Calculated properties

According to r²SCAN, Zr₂V₄Al₃N₃ in C2/c, No. 15 has a bulk modulus B of 161 GPa. According to GGA-PBEsol, ordered Ca₂CdAs₀.₅P₀.₅Sb in Cm, No. 8 has a strong-absorption onset (α = 10 μm⁻¹) of 1.598 eV, a reflectance (589 nm) of 43.93 %, a 589 nm refractive index of 4.607, an extinction coefficient at 589 nm of 1.194, a 193 nm refractive index of 1.091 and an extinction coefficient at 193 nm of 1.848. According to r²SCAN, SrSn₄(PO₄)₆ in R3̄, No. 148 has an rms displacement of O along c at 298 K of 0.107 Å and a u_rms,⊥c(O, 298 K) of 0.103 Å. According to r²SCAN, Hf3Pt4Si4 in Immm has a density of electronic states at εF of 0.17 per eV per atom.